Calculated properties

Compound; Space group; Functional; Remark; Total moment μ_tot [μB per formula unit]
Ru2GeTa; P4/mmm, #123; r²SCAN; another spin order may be lower; 0.75
La2Ru3Al; R-3m, #166; revTPSS; the magnetic order is undecided; 0.00
W4MnFeB4; P4/mbm, #127; r²SCAN; -; 0.13
FeBeSi2; Fm-3m, #225; r²SCAN; -; 0.00